crystal	symmetry	functional	result
Bi8Te3	#166	r2SCAN+rVV10	highest mode slope 1.5 cm-1/GPa; highest mode Gruneisen parameter 0.30; least Gruneisen parameter of modes from 50 cm-1 -0.2; bulk modulus 32 GPa
Ge(111) (Fd-3m)/SrY2O4(001) (Pnma) stack	-	r2SCAN+rVV10	work of separation 1.37 J/m²; shortest distance across 1.85 Å; interface dipole 1.81 eV